First-principles data

Na₅FeF₈ (Cmmm, No. 65)
functional: HSE06
largest sphere-integrated Fe moment magnitude: 4.11 Bohr magnetons

MnSnOCl₂ (Cmcm, No. 63)
functional: HSE06
largest sphere-integrated Mn moment magnitude: 4.35 Bohr magnetons

Na4V2(PO4)3 (Cc)
functional: HSE06
largest sphere-integrated V moment magnitude: 1.92 Bohr magnetons

MgFe₄(PO₄)₄ (Pm, No. 6)
functional: HSE06
largest sphere-integrated Fe moment magnitude: 4.03 Bohr magnetons
largest sphere-integrated O moment magnitude: 0.11 Bohr magnetons

Rb₃TlCr₂Br₉ (P3̄m1, No. 164)
functional: HSE06
largest sphere-integrated Cr moment magnitude: 3.28 Bohr magnetons

Sr₄CuRh₂O₉ (C2, No. 5)
functional: HSE06
largest sphere-integrated Cu moment magnitude: 0.69 Bohr magnetons
largest sphere-integrated Rh moment magnitude: 0.62 Bohr magnetons
largest sphere-integrated O moment magnitude: 0.21 Bohr magnetons

RbGdMnO₃ (Cmcm, No. 63)
functional: HSE06
largest sphere-integrated Gd moment magnitude: 6.87 Bohr magnetons
largest sphere-integrated Mn moment magnitude: 3.82 Bohr magnetons
largest sphere-integrated O moment magnitude: 0.14 Bohr magnetons

NiTiAsO₆ (P3̄1c, No. 163)
functional: HSE06
largest sphere-integrated Ni moment magnitude: 1.78 Bohr magnetons
largest sphere-integrated O moment magnitude: 0.40 Bohr magnetons

CrTiWO6 (P42nm)
functional: HSE06
largest sphere-integrated Cr moment magnitude: 2.48 Bohr magnetons
largest sphere-integrated W moment magnitude: 0.43 Bohr magnetons

BaYNiTe3 (C2/m)
functional: HSE06
largest sphere-integrated Ni moment magnitude: 0.95 Bohr magnetons

CoSb(PO₄)₂ (P1̄, No. 2)
functional: HSE06
largest sphere-integrated Co moment magnitude: 2.58 Bohr magnetons

Li₄MnFe₃O₈ (C2/m, No. 12)
functional: HSE06
largest sphere-integrated Fe moment magnitude: 4.03 Bohr magnetons
largest sphere-integrated Mn moment magnitude: 3.35 Bohr magnetons
largest sphere-integrated O moment magnitude: 0.32 Bohr magnetons

K4AgBr6 (P4/mnc)
functional: HSE06
largest sphere-integrated Ag moment magnitude: 0.27 Bohr magnetons
largest sphere-integrated Br moment magnitude: 0.13 Bohr magnetons

Ba₂SrBiO₆ (P3̄1c, No. 163)
functional: HSE06
largest sphere-integrated O moment magnitude: 0.17 Bohr magnetons

Ba₃VO₆ (Cmc2₁, No. 36)
functional: HSE06
largest sphere-integrated O moment magnitude: 0.52 Bohr magnetons

LiCuFeO₄ (Imma, No. 74)
functional: HSE06
largest sphere-integrated Fe moment magnitude: 3.26 Bohr magnetons